DFT results

formula; space group; system; theory; result
KBe2B3O7; No. 15; -; DFT-r2SCAN; "elastic constant (C11) 183 GPa; elastic constant (C12) 38.4 GPa; elastic constant (C13) 23.1 GPa; elastic constant (C22) 205 GPa; elastic constant (C23) 44.0 GPa; elastic constant (C33) 55.2 GPa"
Ti3CrCo6Si2; No. 156; (01-11) surface; DFT-r2SCAN; surface energy 2.59 J/m2
MoIr/O-terminated diamond (001) stack; -; -; DFT-r2SCAN; interface energy -0.28 J/m²
Rb2EuGaSi4O12; No. 15; -; DFT-r2SCAN; "field gradient Vzz (Ga) 2.38 ×10²¹ V/m²; field gradient's asymmetry (Ga) 0.57; quadrupole coupling size (Ga) 9.84 MHz; highest NQR line (Ga) 5.18 MHz"